Ru4NdB4 (space group I41/acd) was studied in DFT-r2SCAN, where its product of resistivity and electron mean free path along the least favourable axis equals 32.5 ×10⁻¹⁶ Ω m².
InAuBa (space group P-6m2) was studied in DFT-r2SCAN, where its product of resistivity and electron mean free path along the least favourable axis equals 17.2 ×10⁻¹⁶ Ω m².
Al8V4Sc (space group I4/mmm) was studied in DFT-r2SCAN, where its product of resistivity and electron mean free path along the least favourable axis equals 97.9 ×10⁻¹⁶ Ω m².
Rh2TiZr (space group P4/mmm) was studied in DFT-r2SCAN, where its product of resistivity and electron mean free path along the least favourable axis equals 10.5 ×10⁻¹⁶ Ω m².
SnCoYLa2 (space group P4/mmm) was studied in DFT-r2SCAN, where its product of resistivity and electron mean free path along the least favourable axis equals 22.3 ×10⁻¹⁶ Ω m².
Within DFT-r2SCAN, Ti4NbZn (space group C2/m) is found to have a product of resistivity and electron mean free path along the least favourable axis of 20.6 ×10⁻¹⁶ Ω m².
Within DFT-r2SCAN, Au5MnSb (space group P4/mmm) is found to have a product of resistivity and electron mean free path along the least favourable axis of 12.0 ×10⁻¹⁶ Ω m².
Within DFT-r2SCAN, Mg2Rh2Zn3 (space group C2/m) is found to have a product of resistivity and electron mean free path along the least favourable axis of 22.3 ×10⁻¹⁶ Ω m².